[PBE] (001)-oriented Ba5Ag4Ge4 surface in Immm: surface formation energy = 0.23 J m⁻²
[r2SCAN] Ge2Sb2S5 in Cm: mean atomic volume = 24.0 Å^3/atom